Task: estimate the r2SCAN meta-GGA result for Mg$_2$CdZn$_2$O$_5$ (space group Imm2).
Answer: volume of the conventional unit cell 252.3 Å³ and number of formula units Z 2

Task: estimate the r2SCAN+rVV10 result for Ba4Pt (space group Pm-3m).
Answer: unit cell volume (Z = 1) 252.6 Å³

Task: estimate the r2SCAN meta-GGA result for LuCu$_2$O$_4$ (space group I4$_1$/a).
Answer: unit cell volume (Z = 4) 293.8 Å³

Task: estimate the r2SCAN+rVV10 result for K2TeCl6 (space group P21/c).
Answer: conventional cell volume 511.4 Å³ and number of formula units Z 2

Task: estimate the r2SCAN meta-GGA result for Li$_4$(BH$_4$)Cl$_3$ (space group Cmc2$_1$).
Answer: unit-cell volume 685.0 Å³ and number of formula units Z 4

Task: estimate the DFT (PBEsol) result for CuTaS3 (space group Pnma).
Answer: unit cell volume (20 atoms) 381.5 Å³

Task: estimate the r2SCAN+D3(BJ) result for MgSc$_2$Ti (space group Cmmm).
Answer: volume of the conventional unit cell (Z = 2) 172.6 Å³

Q: What does rev-vdW-DF2 give for VWSSe$_3$ (space group P3m1)?
A: The unit cell volume is 117.5 Å³ and the number of atoms in the cell is 6.

Q: What does HSE06 hybrid DFT give for RbLiGeF$_6$ (space group P312)?
A: The conventional cell volume (9 atoms) is 141.9 Å³.

Q: What does CHGNet 0.3.0 (machine-learned potential) give for cubic perovskite LaFeO$_3$?
A: The unit cell volume is 61.92 Å³ and the number of atoms in the cell is 5.

Q: What does MS0 give for Zr2V3Mn (space group R-3m)?
A: The volume of the conventional unit cell (hexagonal axes, Z = 3) is 283.2 Å³.

Q: What does DFT (PBEsol) give for Na$_2$Sb$_2$SeS$_3$ (space group Pm)?
A: The conventional cell volume (8 atoms) is 184.8 Å³.

Q: What does EAM (force field) give for TiAl$_6$ (space group C2/m)?
A: The cell volume V is 236.7 Å³ and the number of formula units Z is 2.

Task: estimate the r2SCAN+rVV10 result for GdZnSi$_3$ (space group I4mm).
Answer: cell volume V (10 atoms) 179.0 Å³ and volume per atom 17.90 Å³

Task: estimate the PET-OMat-S (machine-learned potential) result for Zr$_4$CoPt (space group I422).
Answer: cell volume 233.8 Å³ and number of atoms in the cell 12

Task: estimate the DFT (PBEsol) result for orthorhombic Co$_2$P.
Answer: volume of the conventional unit cell 122.5 Å³ and number of formula units Z 4

Q: What does DFT-LDA give for YGe2 (space group I4/mmm)?
A: The unit-cell volume (Z = 2) is 129.8 Å³.

Q: What does DFT (PBE) give for KLiTe$_2$ (space group P6$_3$/mmc)?
A: The volume of the unit cell is 286.5 Å³ and the number of formula units Z is 2.

Task: estimate the PET-MAD-S 1.6 (machine-learned potential) result for MoNb4N5 (space group P-6m2).
Answer: conventional cell volume 107.6 Å³ and number of atoms in the cell 10

Task: estimate the HSE06 hybrid DFT result for NbTe$_4$Br (space group P$\bar{1}$).
Answer: cell volume V (Z = 2) 414.4 Å³

Task: estimate the PET-OMAD-S (machine-learned potential) result for tetragonal SiS2 (space group I-42d).
Answer: conventional cell volume 261.2 Å³ and number of atoms in the cell 12

Q: What does DFT (PBEsol) give for CoPd2NiGe8 (space group C2)?
A: The cell volume V (24 atoms) is 376.7 Å³ and the volume per atom is 15.70 Å³.

Q: What does r2SCAN meta-GGA give for wurtzite InSb?
A: The volume of the unit cell (Z = 2) is 141.0 Å³.

Task: estimate the DFT-LDA result for NiTe$_2$ (space group Cmcm).
Answer: unit cell volume 267.6 Å³, number of atoms in the cell 12 and volume per atom 22.30 Å³

Q: What does r2SCAN meta-GGA give for Pb$_4$ZnS$_5$ (space group R$\bar{3}$m)?
A: The cell volume (hexagonal axes) is 730.2 Å³ and the number of atoms in the cell is 30.

Q: What does r2SCAN meta-GGA give for BaMn$_2$(PO$_4$)$_2$ (space group P1)?
A: The volume of the conventional unit cell (13 atoms) is 197.2 Å³ and the volume per atom is 15.17 Å³.

Task: estimate the r2SCAN meta-GGA result for Mn$_2$CoIn (space group Imm2).
Answer: volume of the conventional unit cell 121.0 Å³ and number of formula units Z 2

Task: estimate the HSE06 hybrid DFT result for ZnBeGeSiN$_4$ (space group Pmc2$_1$).
Answer: unit cell volume (16 atoms) 155.4 Å³

Q: What does rev-vdW-DF2 give for PtPd (space group I41/amd)?
A: The conventional cell volume is 121.8 Å³, the number of atoms in the cell is 8 and the volume per atom is 15.23 Å³.

Q: What does SevenNet-l3i5 (machine-learned potential) give for BaZrSb2O8 (space group P-3m1)?
A: The conventional cell volume (12 atoms) is 228.2 Å³.

Q: What does DFT (PBE) give for ZrMoC$_2$ (space group R$\bar{3}$m)?
A: The volume of the unit cell (hexagonal axes, 12 atoms) is 138.6 Å³.

Task: estimate the r2SCAN meta-GGA result for Nb$_2$W$_2$MoC$_5$ (space group P3m1).
Answer: unit-cell volume 108.3 Å³ and number of formula units Z 1